Simulation summary

[DFT-r2SCAN] trigonal CaSnTeO6 in P312: root-mean-square displacement of calcium along the c axis at 298 K = 0.077 Å, square root of the mean-square displacement (MSD) of Ca along an axis normal to c at 298 K = 0.086 Å, root-mean-square displacement of tin along the c axis at 298 K = 0.082 Å, square root of the mean-square displacement (MSD) of Sn along an axis normal to c at 298 K = 0.060 Å, root-mean-square displacement of tellurium along the c axis at 298 K = 0.073 Å, square root of the mean-square displacement (MSD) of Te along an axis normal to c at 298 K = 0.057 Å
[r2SCAN+rVV10 with HSE06 band edges] orthorhombic SrSi6N8 (100)/TiO2 (100) (P42/mnm) heterostructure: hole barrier from SrSi6N8 into TiO2 = 1.24 eV, electron barrier from TiO2 into SrSi6N8 = 2.30 eV
[DFT-r2SCAN] rhombohedral SnVS2 in R-3m: shear modulus = 25.8 GPa, modulus of elasticity in tension = 68.1 GPa, Poisson ratio (ν) = 0.32, theoretical density = 4.70 g/cc, inverse volume compressibility = 59.9 GPa, universal elastic anisotropy index = 2.2
[DFT-r2SCAN] TiHg in P4/mmm: theoretical density = 11.09 g/cc, energy relative to competing phases = -29 meV per atom, cohesive energy per atom = 2.70 eV atom⁻¹, total density of states (TDOS) at E_F = 0.67 per eV per atom